{"compound": "TaReSi", "space_group": "P-62m", "method": "r2SCAN", "absolute value of eQV_zz/h at the rhenium nucleus [MHz]": 796, "position of the highest-frequency peak in the rhenium NQR spectrum [MHz]": 235}